First-principles data

rhombohedral ordered Sc₀.₅In₀.₂₅Al₀.₂₅N (R-3m) was studied in PBEsol, where its Debye temperature from elastic constants equals 713.2 K. Within PBEsol, monoclinic Sr₂Ca₃Ni₂ (C2/m) is found to have a Debye temperature from elastic constants of 213.1 K. Within r2SCAN, orthorhombic MoAgPt (Cmmm) is found to have a Debye temperature from elastic constants of 305.1 K. Within PET-OMat-S (machine-learned potential), Sn3GeSi8 (Cm) is found to have a Debye temperature from elastic constants of 317.1 K. γ-TiAl (P4/mmm) was studied in PBEsol, where its Debye temperature from elastic constants equals 567.5 K. monoclinic Na₂LiTaO₄ (Cm) was studied in SevenNet-l3i5 (machine-learned potential), where its Debye temperature from elastic constants equals 320.5 K. monoclinic InGa₂BAs₄ (Cm) was studied in PBEsol, where its Debye temperature from elastic constants equals 331.2 K. orthorhombic Y₃Sb₂Se (Immm) was studied in PBEsol, where its Debye temperature from elastic constants equals 290.1 K. Within r2SCAN, monoclinic TiAl₆ (C2/m) is found to have a Debye temperature from elastic constants of 432.9 K. ZrTiAl6 (I4mm) (1 + 1 superlattice) was studied in EAM (force field), where its Debye temperature from elastic constants equals 250.3 K.